{"compound": "orthorhombic TiFe₂O₅", "space_group": "#36", "method": "r2SCAN+U", "remark": "without LO-TO splitting", "top zone-centre optical mode [cm^-1]": 752}
{"compound": "R3̄m LiPb(112̄0) on C2/m MgMoO₄(010)", "method": "r2SCAN+rVV10", "remark": "this method failed a lab check: work of separation", "work of separation per unit area [J/m²]": 0.42}
{"compound": "tetragonal InAuAgTi", "space_group": "#119", "method": "r²SCAN", "principal EFG component V_zz at the Ti site [×10²¹ V/m²]": 0.36, "EFG asymmetry (Ti)": 0.00, "Ti NQCC (absolute value) [MHz]": 2.18, "max. NQR freq. (Ti) [MHz]": 0.467, "principal EFG component V_zz at the Ag site [×10²¹ V/m²]": 0.28, "EFG asymmetry (Ag)": 0.00}
{"compound": "monoclinic WInO₂", "space_group": "#12", "method": "r2SCAN+U", "maximum spin moment within an atomic sphere [μB]": 1.42}
{"compound": "tetragonal Cu₂BaGeS₄", "space_group": "#121", "method": "r2SCAN shifted to the HSE06 gap", "calculated blueshift of the absorption onset from the bandgap [eV]": 0.72, "lowest photon energy with direct absorption coefficient α_dir ≥ 10 μm⁻¹ [eV]": 3.00, "absorption coefficient at 589 nm from direct transitions [per μm]": 0.0062, "ideal solar cell efficiency for a 0.5 μm thick absorber with direct absorption only [%]": 7.2}
{"compound": "orthorhombic PbHg₅(120) surface", "space_group": "#59", "method": "PBEsol", "surface energy γ [J/m²]": 0.33}
{"compound": "tetragonal AgSbH₆", "space_group": "#123", "system": "P4/mmm ordering, 67% unlike pairs", "method": "r²SCAN", "cell volume per atom [Å³ per atom]": 12.9}
{"compound": "Pd₃P/InGaP₂(001) Schottky contact", "method": "r²SCAN", "interfacial energy γ [J/m²]": 0.66}
{"compound": "MnCo4Ga5", "space_group": "P4/mmm", "system": "j: 0.2, double counting: fixed, bands: r2scan, kelvin: 600", "method": "r2SCAN+DMFT at 600 K with J = 0.2 eV and a fixed double counting", "change in resistivity ρ on lowering the assumed scattering rate from Γ to Γ/10 [%]": 70}
{"compound": "orthorhombic SrCsAsSe₄", "space_group": "#19", "method": "HSE06", "calculated min. direct gap [eV]": 2.26}
{"compound": "orthorhombic PtYGe₂", "space_group": "#63", "method": "r²SCAN", "interband part of Im ε(ω) at a photon energy of 3 eV": 13, "interband part of Im ε(ω) at a photon energy of 5 eV": 8.4}
{"compound": "tetragonal Bi₂OSe₂", "space_group": "#129", "system": "electron carriers", "method": "r2SCAN + SOC", "remark": "The undoped crystal's own electrons and holes change the coefficient by 10 μV/K or more up to 10¹⁹ per cm³ at 600 K and up to 10¹⁹ at 900 K, and the second set's often at heavier doping and lower temperature too. Those values hang on the gap, and on giving electrons and holes the same relaxation time. r2SCAN usually makes a gap too narrow. HSE06 gives these bands a gap of 0.48 eV", "Seebeck coefficient S at T = 300 K and doping concentration 1e+18 cm⁻³ [μV K⁻¹]": -442, "Seebeck coefficient S at T = 300 K and doping concentration 1e+19 cm⁻³ [μV K⁻¹]": -245, "Seebeck coefficient S at T = 300 K and doping concentration 1e+20 cm⁻³ [μV K⁻¹]": -72, "Seebeck coefficient S at T = 300 K and doping concentration 1e+21 cm⁻³ [μV K⁻¹]": -26}
{"compound": "monoclinic RuCa₂SbO₆", "space_group": "#14", "method": "r²SCAN", "electron effective mass in a direction tilted 2 degrees from the c axis [m_e]": 13, "electron effective mass along b [m_e]": 31}
{"compound": "P6₃/mmc Nb₂AlC(0001) on Fm3̄m Cu(110), fit 3", "method": "r2SCAN+rVV10", "work of separation per unit area [J/m²]": 4.00, "shortest interatomic distance across the interface [Å]": 2.45, "ΔΦ (Nb₂AlC relative to Cu) [eV]": 0.339}
{"compound": "α-CaB₂H₈(111) surface", "space_group": "#70", "system": "top layer a half-occupied layer of H, then H", "method": "r²SCAN", "change in distance of the outermost H atoms from the slab midplane on relaxation [Å]": -0.50}
{"compound": "triclinic TaTi₄", "space_group": "#2", "method": "r²SCAN", "calculated energy gap [eV]": 0.00}